Ru4 Ti1 V3 [Pmmm] was studied in DFT-r2SCAN, where its average interband ε₂ between 800 and 2500 nm equals 35.
Hf1 P3 Rh6 Si1 [P-6] was studied in DFT-r2SCAN, where its average interband ε₂ between 800 and 2500 nm equals 29.